First-principles data

At the MACE-MPA-0 (machine-learned potential) level, Ni9InSb2 in P-3m1 shows a cell volume V of 155.0 Å³, a number of formula units Z of 1 and a volume per atom of 12.92 Å³.

According to GGA-PBEsol, TaVSi2AsP in P4mm has a volume of the unit cell (Z = 1) of 86.54 Å³.

At the GGA-PBEsol level, Ba2Ga7Sn intermetallic in P-4m2 shows a volume of the conventional unit cell (10 atoms) of 231.5 Å³.

According to GGA-PBEsol, γ-Nb4N3 has a cell volume V of 162.3 Å³ and a number of atoms in the cell of 14.

According to PET-OMat-S (machine-learned potential), zirconium nickel germanide (ZrNiGe) in P63mc has a unit-cell volume (Z = 2) of 96.47 Å³ and a volume per atom of 16.08 Å³.

At the r²SCAN level, SrSc2AsS2 in P-3m1 shows a unit cell volume (Z = 1) of 128.7 Å³ and a volume per atom of 21.45 Å³.

According to GFN1-xTB (tight binding), Ge3Si2 in R-3m has a unit cell volume (hexagonal axes) of 700.3 Å³, a number of atoms in the cell of 30 and a volume per atom of 23.34 Å³.

According to GGA-PBEsol, AgSn2 intermetallic in Fm-3m has a conventional cell volume (12 atoms) of 297.7 Å³.